When Pb6GeO8 (F-43m) is calculated with DD-r²SCANH with spin-orbit coupling, the calculated band-gap energy is 3.88 eV.

When triclinic Fe3 Mn1 O24 P6 V2 (P1) is calculated with HSE, the calculated direct gap E$_g$^dir is 3.09 eV.

When orthorhombic strontium tin phosphide Sr$_5$Sn$_2$P$_6$ (Pbam) is calculated with r²SCAN+SOC (remark: The undoped crystal's own electrons and holes change the coefficient by 10 μV/K or more up to 10¹⁸ per cm³ at 600 K and up to 10¹⁹ at 900 K, and the second set's often at heavier doping and lower temperature too. Those values hang on the gap, and on giving electrons and holes the same relaxation time. r2SCAN usually makes a gap too narrow. HSE06 gives these bands a gap of 1.02 eV), the intrinsic electrical conductivity in the a direction divided by the relaxation time at 600 K is 0.0034 ×10¹⁸ per Ω m s, the intrinsic electrical conductivity in the a direction divided by the relaxation time at 900 K is 0.043 ×10¹⁸ per Ω m s, the intrinsic b-axis conductivity normalised by the relaxation time τ at 600 K is 0.0049 ×10¹⁸ per Ω m s, the intrinsic b-axis conductivity normalised by the relaxation time τ at 900 K is 0.066 ×10¹⁸ per Ω m s, the relaxation-time-normalized electrical conductivity of the undoped crystal parallel to the c axis at 600 K is 0.021 ×10¹⁸ per Ω m s and the relaxation-time-normalized electrical conductivity of the undoped crystal parallel to the c axis at 900 K is 0.33 ×10¹⁸ per Ω m s.

When rhombohedral francium mercury arsenide Fr$_4$HgAs$_2$ (R$\bar{3}$m) is calculated with r²SCAN+rVV10, the E_above_hull is 0.0 meV per atom, the density ρ is 6.11 g/cm^3 and the formation energy with SOC is -0.537 eV per atom.

When rhombohedral lead zirconium oxide PbZrO$_3$ (R$\bar{3}$) (at 300 K) is calculated with r²SCAN+rVV10, the cubic anharmonicity of the forces at classical thermal amplitudes as a percentage of the harmonic term is 16, the percentage share of four-phonon interactions in the scattering of heat-conducting phonons is 5 and the coherence contribution to lattice thermal conductivity in percent is 6.

We ran r²SCAN+rVV10 on Fd-3m La2Sn2O7(100) on Fm-3m MnSe(100) and found that its work of separation W$_{sep}$ is 0.96 J/m^2, its shortest distance across the interface is 2.00 angstrom and its interface dipole barrier is 0.07 eV.

When monoclinic C3 Cr4 Ge3 Nb2 (C2/c) is calculated with r²SCAN, the net spin moment is 0.00 μB/atom.

We ran r²SCAN with HSE06's shift on amorphous Ag–Ge–Sb–Se (18 at.% Ag, 17 at.% Ge, 17 at.% Sb and 48 at.% Se) (remark: a learned potential made the glass; this method failed a lab check: Tauc gap, between like materials) and found that its calculated band gap energy by the Tauc method is 1.009 eV.

When trigonal rubidium copper vanadium chloride Rb$_2$CuVCl$_6$ (P$\bar{3}$m1) is calculated with r²SCAN+U+rVV10, the E_above_hull is 1 meV per atom and the density ρ is 3.40 g/cm^3.

When orthorhombic lanthanum bromide LaBr$_3$ (Cmcm) is calculated with r²SCAN+rVV10, the per-atom electron population of the occupied La(5d) states is 1.6, the per-atom electron population of the occupied La(4f) states is 0.2, the barycentre of the filled part of the La 4f band referenced to the valence band edge E$_v$ is -1.37 eV, the per-atom electron population of the occupied Br(4p) states is 5.4 and the barycentre of the filled part of the Br 4p band referenced to the valence band edge E$_v$ is -1.75 eV.

When Pd3Si2 (R-3m) (+1.2% biaxial strain in the (0001) plane) is calculated with GGA-PBEsol, the calculated band-gap energy is 0.00 eV.

When F on Se's site in Ba2OSe (Pmn21) is calculated with r²SCAN+rVV10 with HSE06 band edges, the number of unpaired electrons per defect of charge +1 is 0.00 and the number of unpaired electrons per defect of charge 0 is 1.

When orthorhombic Be1 In1 O4 P1 (Pna2$_1$) is calculated with r²SCAN, the E_above_hull is 0.0 meV per atom, the cohesive energy of the solid is 5.33 eV per atom and the density ρ is 4.06 g/cm^3.

When the (110) surface of YZrZn2 (P4/mmm) (9.6 Å film) is calculated with MACE-MPA-0 (machine-learned potential), the γ$_{surf}$ is 1.11 J/m^2.

When monoclinic potassium bismuth tungsten oxide KBiW$_2$O$_8$ (C2/c) (at 600 K) is calculated with r²SCAN, the a-axis κ$_{ph}$ within one 100 nm crystallite is 1.2 W m⁻¹ K⁻¹, the single-grain lattice thermal conductivity κ$_l$ (b axis, 100 nm grain) is 0.83 W m⁻¹ K⁻¹ and the intragranular κ$_{lat}$ along the c axis (grain size 100 nm) is 1.4 W m⁻¹ K⁻¹.

When tetragonal intermetallic Sc$_7$Mg (I4mm) is calculated with r²SCAN, the net spin moment is 0.00 μB/atom.

When monoclinic palladium platinum antimonide Pd$_3$Pt$_2$Sb$_2$ (C2/m) is calculated with r²SCAN, the per-atom electron population of the occupied Sb(5p) states is 3.2 and the occupied Sb 5p band center relative to the Fermi level is -4.81 eV.

When CdAlSbTe (R3m) is calculated with HSE, the formation energy is -0.42 eV per atom.

We ran PBEsol+SOC on hexagonal hafnium molybdenum arsenide HfMoAs (P$\bar{6}$2m) and found that its electron-phonon coupling strength is 0.29, its proportion of the total e-ph coupling strength λ carried by the three lowest-lying branches is 17 %, its SC transition temperature (Tc) is 0.00 K, its anisotropic superconducting transition temperature is 0.00 K, its renormalized Sommerfeld coefficient γ$_0$(1 + λ$_{ep}$) is 3.6 mJ/(K² mol of formula units) and its N(E$_F$) for both spins is 0.39 per eV per atom.

We ran r²SCAN+rVV10 on orthorhombic intermetallic BaCuBi$_3$ (Pmn2$_1$) and found that its Re(ε) at 633 nm is -6.8 and its imaginary part of the dielectric constant at a wavelength of 633 nm is 17.

We ran r²SCAN+rVV10 on Ba2IrAgN (P4/mmm) and found that its calculated electronic band gap E$_g$ with SOC included is 0.00 eV.

When Rb3AgAu3 (Cmcm) is calculated with r²SCAN+rVV10, the formation energy is -0.21 eV per atom.

When the Sn self-interstitial in orthorhombic magnesium tin oxide MgSn$_2$O$_5$ (Cmcm) (in the growth that favours it most) is calculated with r²SCAN with HSE06 band edges (remark: further charges may be stable), the formation energy in the +3 charge state with the Fermi level at the valence band maximum is -5.84 eV, the formation energy in the +2 charge state with the Fermi level at the valence band maximum is -4.22 eV and the formation energy in the 0 charge state with the Fermi level at the valence band maximum is 2.74 eV.

When monoclinic gadolinium zirconium oxide Gd$_2$Zr$_2$O$_7$ (P2$_1$/c) is calculated with r²SCAN, the net spin moment is 0.00 μB/atom.